At the r2SCAN+rVV10 level, the GaNaBr$_4$ (010) surface [Pnma] (outermost layer half a plane of Br, subsurface NaGaBr$_2$) shows an outer atoms move out from slab middle (Br) of -0.18 Å.
At the r2SCAN+rVV10 level, Sr$_4$GeAs$_4$ [P-43n] shows a net moment of 0.00 μB/atom.
At the r2SCAN+rVV10 level, MnAt$_2$ [P-3m1] shows a largest spin moment within a sphere of 4.56 μB.
According to r2SCAN, AgAu4 [C2/m] has a states at the Fermi level of 0.25 per eV per atom.
At the PBEsol+DMFT at 600 K with a fixed double counting, paramagnetic level, NbKTe$_2$ [R-3m] shows a paramagnet's gap by DMFT of 0.0 eV, a mass enhancement by DMFT of 1.93, an electronic heat capacity coefficient γ by DMFT, per formula unit of 9.9 mJ/(mol K²), a largest instantaneous local moment along one axis by DMFT of 2.10 μB and a paramagnet's largest lasting local moment along one axis by DMFT of 1.10 μB.
At the r2SCAN+U level, Li4Mn3Fe(BO3)4 [P1] shows a calculated band gap of 3.29 eV.
At the r2SCAN level, Sb-121 Mossbauer data on RuSb [Pnma] shows an isomer shift against InSb (Sb) of 1.80 mm/s, a quadrupole coupling (Sb) of 5.20 mm/s, a field gradient Vzz (Sb) of -11.9 ×10²¹ V/m² and a field gradient's asymmetry (Sb) of 0.81.
At the r2SCAN+D3(BJ) level, C$_{16}$H$_{11}$IO [P1] shows a lattice constant a of 4.001 Å, a lattice constant b of 6.456 Å, a lattice constant c of 12.68 Å, a density of 1.821 g/cm³, a mean distance to the nearest neighbour of 1.181 Å and a shortest distance from C to its first shell of neighbours of 1.080 Å.